First-principles data

formula  symmetry  case  method  remark  result
monoclinic HfO2  P21/c  Mg on Hf's site next to interstitial Li  HSE06  -  E_b (Mg_Hf^{2-} + Li_i^{+} → (Mg_Hf-Li_i)^{-}, positive means attraction) 1.24 eV
rock-salt MgO  -  complex of N on the O site and H in an interstitial position (N_O–H_i)  r2SCAN  N_O–H_i(+4) may not be converged  E_b (N_O^{3+} + H_i^{+} → (N_O-H_i)^{4+}, positive means attraction) -0.63 eV
hexagonal La2O3  P-3m1  N on O's site next to a vacancy of O  HSE06  N_O–v_O(+6) has rearranged away from the named sites; N_O–v_O(+6) may not be converged; N_O(+4) may not be converged; a level of N_O–v_O may be missing  E_b (N_O^{4+} + V_O^{2+} → (N_O-V_O)^{6+}, positive means attraction) -0.58 eV
InGaZnO4  P2/m, no. 10  complex of Al on the Ga site and N on the O site (AlGa–NO), chemically ordered alloy  HSE06  Al_Ga–N_O(+5) may not be converged; N_O(+5) may not be converged  E_b (p-type limit, E_F = E_v, positive means attraction) -0.06 eV
HfZrO4  Pc  Al on Zr's site next to a vacancy of O, an ordered alloy  HSE06  the host may rearrange around Al_Zr(+1)  E_b (Fermi level at the host's own trapped hole's level, positive means attraction) 0.64 eV
wurtzite AlN  -  complex of S on the N site and a native N interstitial (S_N–N_i)  HSE06  the host may rearrange around S_N–N_i(-2)  E_b (n-type limit, E_F = E_c, positive means attraction) 1.50 eV
4H-SiC  -  complex of P on the Si site and a native C interstitial (P_Si–C_i)  HSE06  -  E_b (P_Si^{+} + C_i^{2+} → (P_Si-C_i)^{3+}, positive means attraction) -1.21 eV; E_b (P_Si^{+} + C_i^{+} → (P_Si-C_i)^{2+}, positive means attraction) -0.42 eV; E_b (P_Si^{+} + C_i^{0} → (P_Si-C_i)^{+}, positive means attraction) 0.41 eV; E_b (P_Si^{+} + C_i^{-} → (P_Si-C_i)^{0}, positive means attraction) 1.38 eV; E_b (P_Si^{+} + C_i^{2-} → (P_Si-C_i)^{-}, positive means attraction) 2.08 eV
zinc-blende GaP  -  complex of Mg on the Ga site and N on the P site (MgGa–NP)  r2SCAN  -  E_b (Mg_Ga^{-} + N_P^{0} → (Mg_Ga-N_P)^{-}, positive means attraction) 0.78 eV
quartz-type GeO2  -  complex of Hf on the Ge site and a vacancy on the Ge sublattice (HfGe–VGe)  HSE06  Hf_Ge–v_Ge(-4) may not be converged; v_Ge(-4) may not be converged; v_Ge can rearrange into a lower defect  E_b (n-type limit, E_F = E_c, positive means attraction) 1.45 eV
baddeleyite (ZrO2)  -  complex of Sr on the Zr site and H in an interstitial position (Sr_Zr–H_i)  PBE0  -  E_b (Sr_Zr^{2-} + H_i^{+} → (Sr_Zr-H_i)^{-}, positive means attraction) 0.68 eV; E_b (Sr_Zr^{2-} + H_i^{-} → (Sr_Zr-H_i)^{3-}, positive means attraction) -0.06 eV
zinc-blende GaAs  -  complex of Te on the As site and Te on the As site (TeAs–TeAs)  HSE06  -  E_b (Te_As^{+} + Te_As^{+} → (Te_As-Te_As)^{2+}, positive means attraction) -0.29 eV
zinc-blende SiGe  F-43m  vacancy of Si next to interstitial O, an ordered alloy  HSE06  v_Si–O_i(0) can rearrange into a lower defect  E_b (V_Si^{0} + O_i^{0} → (V_Si-O_i)^{0}, positive means attraction) 1.20 eV